Simulation summary

crystal	symmetry	case	functional	force from third-order IFCs as % of that from second-order IFCs at classical thermal displacements	percentage contribution of four-phonon processes to the scattering of heat-carrying phonons	tunnelling contribution as a percentage of thermal conductivity
SrBi2O6	P6_3/mcm	at 300 kelvin	r²SCAN	15	7	3